Calculated properties

Compound	Case	Theory	Remark	Result
Al2SiO5 glass	C incorporated on the O site (C_O), mean over sites	HSE06	this method missed its lab check; a learned potential made the glass; HSE06 spreads holes too much in silica	vertical charge transition level above the VBM, charge +2 to +1 4.47 eV; vertical charge transition level below the CBM, charge +2 to +1 1.22 eV; vertical charge transition level above the VBM, charge +1 to 0 4.90 eV; vertical charge transition level below the CBM, charge +1 to 0 0.83 eV; vertical charge transition level above the VBM, charge 0 to +1 0.08 eV; vertical charge transition level below the CBM, charge 0 to +1 5.63 eV
amorphous Ta2O5	La on Ta's site, mean over sites	HSE06	this method missed its lab check; a learned potential made the glass	vertical charge transition level above the VBM, charge -1 to -2 3.35 eV; vertical charge transition level below the CBM, charge -1 to -2 1.53 eV